Simulation summary

Formula  Symmetry  Case  Theory  Mean lattice thermal conductivity in r2SCAN at 300 K [W/(m K)]  Lattice thermal conductivity in its worst direction at 300 K by the Boltzmann equation in r2SCAN [W/(m K)]  Ratio of the best direction's lattice thermal conductivity to the worst's at 300 K by the Boltzmann equation in r2SCAN  Mean width of the phonons, as a share of their frequency, at 300 K by the Boltzmann equation in r2SCAN [%]  Share of the lattice thermal conductivity that is tunnelling between modes at 300 K by the Boltzmann equation in r2SCAN [%]
InMgAgSe3  C222_1  temperature: 300  Boltzmann equation in r2SCAN  1.1  0.89  1.59  3.31  9.60
GaBiO3  R3c  temperature: 300  Boltzmann equation in r2SCAN  4.23  4.03  1.15  4.51  13.54
In2CdCu2S5  Cm  temperature: 300  Boltzmann equation in r2SCAN  5.98  5.49  1.20  2.20  2.08